| crystal | symmetry | functional | result |
|---|---|---|---|
| K2Hg3Cd3Po4Te3 | No. 143 | r²SCAN+rVV10 | unit cell volume (Z = 1) 517.6 Å³ |
| SnHg3S4 | Fmm2 | GGA-PBEsol | unit cell volume 869.9 Å³; number of formula units Z 4 |